Computed values

ScPtAlSi (space group C2/m) by r2SCAN -> real part of the dielectric function at 633 nm 2.5, ε2 at 633 nm 24
Sc2CoAuC (space group P4/mmm, tetragonal) by r2SCAN -> real part of the dielectric function at 633 nm 2.9, ε2 at 633 nm 12
FeNi2Pt (space group I-4m2, tetragonal) by r2SCAN -> real part of the dielectric function at 633 nm -6.2, ε2 at 633 nm 36
Sr3In8Ge3 (space group Immm, orthorhombic) by r2SCAN -> real part of the dielectric function at 633 nm -9.6, ε2 at 633 nm 27
ScHf3Cu2 (space group P4mm, tetragonal) by r2SCAN -> real part of the dielectric function at 633 nm 1.9, ε2 at 633 nm 19
CaRh2Ga (space group P63/mmc) by r2SCAN -> real part of the dielectric function at 633 nm -10, ε2 at 633 nm 19
La2Ni3AgAs4 (space group P-4m2, tetragonal) by r2SCAN -> real part of the dielectric function at 633 nm 5.4, ε2 at 633 nm 16
Pt2MnAl (space group P4/mmm, tetragonal) by r2SCAN -> real part of the dielectric function at 633 nm -1.2, ε2 at 633 nm 23
CmIn (space group P4/mmm, tetragonal) by r2SCAN -> real part of the dielectric function at 633 nm -0.82, ε2 at 633 nm 21
V6MnFe (space group Pm-3, cubic) by r2SCAN -> real part of the dielectric function at 633 nm -8.8, ε2 at 633 nm 35
ScZrSi2 (space group Amm2, orthorhombic) by r2SCAN -> real part of the dielectric function at 633 nm 5.7, ε2 at 633 nm 17
NdMg12 (space group I4/mmm, tetragonal) by r2SCAN -> real part of the dielectric function at 633 nm -26, ε2 at 633 nm 24
CuSb2 (space group P-3m1, trigonal) by r2SCAN+rVV10 -> real part of the dielectric function at 633 nm -30, ε2 at 633 nm 27
LaZnGe (space group P63/mmc, hexagonal) by r2SCAN -> real part of the dielectric function at 633 nm 2.0, ε2 at 633 nm 21
BaPdAuZn (space group R3m, rhombohedral) by r2SCAN -> real part of the dielectric function at 633 nm -6.8, ε2 at 633 nm 8.8
AuCu3-type TmIn3 by r2SCAN -> real part of the dielectric function at 633 nm -17, ε2 at 633 nm 33
Sr2Pt4CuGe3 (space group P-4m2) by r2SCAN -> real part of the dielectric function at 633 nm -6.4, ε2 at 633 nm 11
Mg3Pd2CuIn3 (space group P-62m, hexagonal) by r2SCAN -> real part of the dielectric function at 633 nm -14, ε2 at 633 nm 11
Ba2MgZn3Si4 (space group P-4m2, tetragonal) by r2SCAN -> real part of the dielectric function at 633 nm 9.4, ε2 at 633 nm 17
Ca2PtAu (space group P21/m, monoclinic) by r2SCAN -> real part of the dielectric function at 633 nm 4.8, ε2 at 633 nm 15
Sc4AuZn3 (space group P4/mmm, tetragonal) by r2SCAN -> real part of the dielectric function at 633 nm -0.04, ε2 at 633 nm 14
Sc6Zn23Si (space group Fm-3m, cubic) by r2SCAN -> real part of the dielectric function at 633 nm -4.3, ε2 at 633 nm 23
PdCu5Zn2 (space group Pbam, orthorhombic) by r2SCAN -> real part of the dielectric function at 633 nm -14, ε2 at 633 nm 11
La2Rh5Ga4 (space group Fmmm, orthorhombic) by r2SCAN -> real part of the dielectric function at 633 nm -1.3, ε2 at 633 nm 17
Sc3Pd2Al3Si (space group P-62m, hexagonal) by r2SCAN -> real part of the dielectric function at 633 nm -3.5, ε2 at 633 nm 21
Ca3Y3Si4 (space group Amm2) by r2SCAN -> real part of the dielectric function at 633 nm 6.6, ε2 at 633 nm 14
ScZrAu2 (space group Pm, monoclinic) by r2SCAN -> real part of the dielectric function at 633 nm -2.1, ε2 at 633 nm 18
LaMnPdSi2 (space group I-4m2, tetragonal) by r2SCAN -> real part of the dielectric function at 633 nm 7.7, ε2 at 633 nm 18
TiPd5Ag2 (space group I4/mmm, tetragonal) by r2SCAN -> real part of the dielectric function at 633 nm -4.4, ε2 at 633 nm 46
PdPtAuZn (space group P4mm, tetragonal) by r2SCAN -> real part of the dielectric function at 633 nm -7.2, ε2 at 633 nm 21
BaLaTi2O6 (space group P4/mmm, tetragonal) by r2SCAN+U -> real part of the dielectric function at 633 nm 3.2, ε2 at 633 nm 0.55
V3Ir4Al8 (space group Pm-3m) by r2SCAN -> real part of the dielectric function at 633 nm -1.3, ε2 at 633 nm 12